First-principles data

formula & space group & theory & result \\
\hline
C10H8CuN2O6V2 & P-1 & r²SCAN+rVV10 & hydrostatic pressure coefficient of the energy gap 11.0 meV/GPa; theoretical band-gap deformation potential dE_g/d ln V -0.26 eV; theoretical volume deformation potential of the minimum direct band gap -0.24 eV; bulk modulus (K) 24.0 GPa \\
Fe3(SO4)4·2H2O & P21/c & r²SCAN+U & hydrostatic pressure coefficient of the energy gap -0.1 meV/GPa; theoretical band-gap deformation potential dE_g/d ln V 0.00 eV; theoretical volume deformation potential of the minimum direct band gap 0.00 eV; d(log moment)/d(log volume) 0.01; bulk modulus (K) 54.1 GPa \\
rhombohedral LaOF & R-3m & r²SCAN & hydrostatic pressure coefficient of the energy gap 9.7 meV/GPa; theoretical band-gap deformation potential dE_g/d ln V -1.16 eV; theoretical volume deformation potential of the minimum direct band gap -1.16 eV; bulk modulus (K) 119 GPa \\
CdCl2 & R-3m & r²SCAN+rVV10 & hydrostatic pressure coefficient of the energy gap -33.3 meV/GPa; theoretical band-gap deformation potential dE_g/d ln V 0.69 eV; bulk modulus (K) 20.9 GPa \\